Formula, Symmetry, Case, Functional, Volume [A^3/atom]
As4 O7 S1, P-1, at 3 GPa, SevenNet-0+D3(BJ) (machine-learned potential), 13.9